DFT results

Task: estimate the r²SCAN+rVV10 with HSE06 band edges result for P63mc GaN(10-10) on P63/mmc MoTe2(0001).
Answer: VBO (GaN relative to MoTe2) -1.23 eV and CBO (GaN relative to MoTe2) 0.766 eV

Task: estimate the r²SCAN+rVV10 with HSE06 band edges result for P-31m BaSb2O6(10-11) on P-43m Cu3VS4(110).
Answer: VBO (BaSb2O6 relative to Cu3VS4) -3.98 eV and CBO (BaSb2O6 relative to Cu3VS4) -1.12 eV

Q: What does r²SCAN+rVV10 with HSE06 band edges give for Cmcm InPO4(011) on Fm-3m PbTe(100)?
A: The VBO (InPO4 relative to PbTe) is -3.13 eV.

Q: What does r²SCAN+rVV10 with HSE06 band edges give for P42/nmc HgI2(001) on P63mc BeO(10-10)?
A: The VBO (HgI2 relative to BeO) is 1.73 eV and the CBO (HgI2 relative to BeO) is -6.10 eV.

Task: estimate the r²SCAN+rVV10 with HSE06 band edges result for P-4m2 Ga2AsP(100) [zincblende (110)] on Fm-3m CeO2(110).
Answer: VBO (Ga2AsP relative to CeO2) 2.61 eV and CBO (Ga2AsP relative to CeO2) 0.89 eV

Task: estimate the r²SCAN+rVV10 with HSE06 band edges result for R-3m RbErO2(0001) on I41/amd HfSiO4(100) (remark: 4f levels left out).
Answer: VBO (RbErO2 relative to HfSiO4) 5.64 eV and CBO (RbErO2 relative to HfSiO4) 3.44 eV

Q: What does r²SCAN+rVV10 with HSE06 band edges give for F-43m BP(110) on R-3c LaAlO3(10-14)?
A: The VBO (BP relative to LaAlO3) is 3.50 eV and the CBO (BP relative to LaAlO3) is 0.20 eV.

Q: What does r²SCAN+rVV10 with HSE06 band edges give for F-43m InP(110) on P-4m2 InGaAs2(112) [zincblende (110)], fit 2 (remark: not checked against measurements)?
A: The VBO (InP relative to InGaAs2) is -0.50 eV and the CBO (InP relative to InGaAs2) is 0.32 eV.

Q: What does r²SCAN+rVV10 with HSE06 band edges give for P63/mmc MoS2(0001) on P4/nmm LaSF(001)?
A: The VBO (MoS2 relative to LaSF) is 1.10 eV and the CBO (MoS2 relative to LaSF) is 0.20 eV.

Task: estimate the r²SCAN+rVV10 with HSE06 band edges result for Immm Sr2PdO3(001) on P42/mnm TiO2(110).
Answer: VBO (Sr2PdO3 relative to TiO2) 1.99 eV and CBO (Sr2PdO3 relative to TiO2) 0.643 eV

Q: What does r²SCAN+rVV10 with HSE06 band edges give for Pbcn BiVO4(010) on R-3c GaF3(01-12)?
A: The VBO (BiVO4 relative to GaF3) is 2.85 eV and the CBO (BiVO4 relative to GaF3) is -1.37 eV.

Q: What does r²SCAN+rVV10 with HSE06 band edges give for P63/mmc Al5C3N(0001) on P63/mmc InGaO3(0001)?
A: The VBO (Al5C3N relative to InGaO3) is 3.91 eV and the CBO (Al5C3N relative to InGaO3) is 2.92 eV.

Task: estimate the r²SCAN+rVV10 with HSE06 band edges result for P63/mmc K3As(10-10) on Cmcm Ta3N5(110).
Answer: VBO (K3As relative to Ta3N5) 1.54 eV and CBO (K3As relative to Ta3N5) 0.0321 eV

Q: What does r²SCAN+rVV10 with HSE06 band edges give for Fm-3m Mg2Sn(110) on P-4m2 Ga2AsP(100) [zincblende (110)]?
A: The VBO (Mg2Sn relative to Ga2AsP) is 0.614 eV and the CBO (Mg2Sn relative to Ga2AsP) is -1.10 eV.

Task: estimate the r²SCAN+rVV10 with HSE06 band edges result for Fd-3m ZnAl2S4(100) on P21 HfZrO4(001) [ferroelectric hafnia (100)].
Answer: VBO (ZnAl2S4 relative to HfZrO4) 1.49 eV and CBO (ZnAl2S4 relative to HfZrO4) -0.81 eV

Q: What does r²SCAN+rVV10 with HSE06 band edges give for P21/m Zn3Mo2O9(001) on P6/mmm Li3N(10-10)?
A: The VBO (Zn3Mo2O9 relative to Li3N) is -2.88 eV and the CBO (Zn3Mo2O9 relative to Li3N) is -0.477 eV.

Task: estimate the r²SCAN+rVV10 with HSE06 band edges result for P4/n SrBr2(110) on R-3m RbSmSe2(0001) (remark: 4f levels left out).
Answer: VBO (SrBr2 relative to RbSmSe2) -2.06 eV and CBO (SrBr2 relative to RbSmSe2) 0.94 eV

Task: estimate the r²SCAN+rVV10 with HSE06 band edges result for I4mm BaSrTi2O6(110) [perovskite (100)] on P-4m2 AlGaAs2(001) [zincblende (100)].
Answer: VBO (BaSrTi2O6 relative to AlGaAs2) -2.46 eV and CBO (BaSrTi2O6 relative to AlGaAs2) -0.91 eV

Task: estimate the r²SCAN+rVV10 with HSE06 band edges result for P-3m1 CaO2H2(0001) on P21/c LaVO4(010).
Answer: VBO (CaO2H2 relative to LaVO4) 0.68 eV and CBO (CaO2H2 relative to LaVO4) 1.70 eV

Q: What does r²SCAN+rVV10 with HSE06 band edges give for F-43m SiC(110) on F-43m TbNiSb(110) (remark: 4f levels left out)?
A: The VBO (SiC relative to TbNiSb) is -1.65 eV and the CBO (SiC relative to TbNiSb) is 0.12 eV.

Q: What does r²SCAN+rVV10 with HSE06 band edges give for Fm-3m K2Pt(110) on C2/c Y2MoO6(010)?
A: The VBO (K2Pt relative to Y2MoO6) is 2.30 eV and the CBO (K2Pt relative to Y2MoO6) is 0.79 eV.

Q: What does r²SCAN+rVV10 with HSE06 band edges give for P-3m1 BaMg2P2(10-11) on P-4m2 AlInAs2(100) [zincblende (110)]?
A: The VBO (BaMg2P2 relative to AlInAs2) is -0.35 eV and the CBO (BaMg2P2 relative to AlInAs2) is 0.01 eV.

Task: estimate the r²SCAN+rVV10 with HSE06 band edges result for Fm-3m K2Se(111) on P63/mmc MoTe2(0001).
Answer: VBO (K2Se relative to MoTe2) 0.362 eV and CBO (K2Se relative to MoTe2) 2.11 eV

Q: What does r²SCAN+rVV10 with HSE06 band edges give for P63mc InN(11-20) on P42/mnm GeO2(110)?
A: The VBO (InN relative to GeO2) is 1.31 eV and the CBO (InN relative to GeO2) is -1.76 eV.

Q: What does r²SCAN+rVV10 with HSE06 band edges give for F-43m CdS(110) on Pm-3m RbGeI3(110)?
A: The VBO (CdS relative to RbGeI3) is -1.30 eV and the CBO (CdS relative to RbGeI3) is 0.450 eV.

Task: estimate the r²SCAN+rVV10 with HSE06 band edges result for P4/nmm LaCuOSe(102) on F-43m CuI(110).
Answer: VBO (LaCuOSe relative to CuI) 0.0502 eV and CBO (LaCuOSe relative to CuI) 0.118 eV

Task: estimate the r²SCAN+rVV10 with HSE06 band edges result for Pnma CaTiO3(010) on Fm-3m CaO(100).
Answer: VBO (CaTiO3 relative to CaO) -0.144 eV and CBO (CaTiO3 relative to CaO) -1.53 eV

Task: estimate the r²SCAN+rVV10 with HSE06 band edges result for C2/m HgCdO2(100) on R-3m Bi2Se3(0001).
Answer: VBO (HgCdO2 relative to Bi2Se3) -0.50 eV

Q: What does r²SCAN+rVV10 with HSE06 band edges give for P-3c1 Mg4Ta2O9(0001) on F-43m ZnTe(111)B?
A: The VBO (Mg4Ta2O9 relative to ZnTe) is -2.51 eV and the CBO (Mg4Ta2O9 relative to ZnTe) is 1.35 eV.

Q: What does r²SCAN+rVV10 with HSE06 band edges give for I4/mmm Li2CN2(101) on P-6m2 InSe(0001)?
A: The VBO (Li2CN2 relative to InSe) is 0.38 eV and the CBO (Li2CN2 relative to InSe) is 4.19 eV.

Q: What does r²SCAN+rVV10 with HSE06 band edges give for Fm-3m Mg2Si(111) on R3m KBrO3(11-20)?
A: The VBO (Mg2Si relative to KBrO3) is 3.48 eV and the CBO (Mg2Si relative to KBrO3) is -0.763 eV.

Task: estimate the r²SCAN+rVV10 with HSE06 band edges result for Fm-3m PbSe(110) on Cmc21 Mg2PN3(100).
Answer: VBO (PbSe relative to Mg2PN3) 0.905 eV and CBO (PbSe relative to Mg2PN3) -3.93 eV